DFT results

r2SCAN gives NbSb2 (C2/m) an electrons per atom (filled shells, Nb 4d) of 4.5, a band centre from the Fermi level (filled shells, Nb 4d) of -2.21 eV, an electrons per atom (filled shells, Sb 5s) of 1.6, a band centre from the Fermi level (filled shells, Sb 5s) of -9.48 eV, an electrons per atom (filled shells, Sb 5p) of 3.3 and a band centre from the Fermi level (filled shells, Sb 5p) of -3.15 eV.

r2SCAN predicts that trigonal LaYCu₂GeSi (P3m1, No. 156) has an electrons per atom (filled shells, La 5d) of 2.1, a band centre from the Fermi level (filled shells, La 5d) of -2.47 eV, an electrons per atom (filled shells, La 4f) of 0.2, a band centre from the Fermi level (filled shells, La 4f) of -1.75 eV, an electrons per atom (filled shells, Y 4d) of 2.0 and a band centre from the Fermi level (filled shells, Y 4d) of -2.74 eV.

r2SCAN predicts that triclinic Sr₁₇Ge₆N₁₄ (P1̄, No. 2) has an electrons per atom (filled shells, Ge 4s) of 1.2, a band centre from the valence band top (filled shells, Ge 4s) of -8.20 eV, an electrons per atom (filled shells, Ge 4p) of 2.3, a band centre from the valence band top (filled shells, Ge 4p) of -1.84 eV, an electrons per atom (filled shells, N 2p) of 4.6 and a band centre from the valence band top (filled shells, N 2p) of -2.53 eV.

r2SCAN+U+rVV10 predicts that tetragonal Tl₃Cr₂Cl₇ (I4/mmm, No. 139) has an electrons per atom (filled shells, Tl 6s) of 2.0, a band centre from the Fermi level (filled shells, Tl 6s) of -5.21 eV, an electrons per atom (filled shells, Tl 6p) of 0.7, an electrons per atom (filled shells, Cr 3d) of 4.6, a band centre from the Fermi level (filled shells, Cr 3d) of -2.58 eV and an electrons per atom (filled shells, Cl 3p) of 5.5.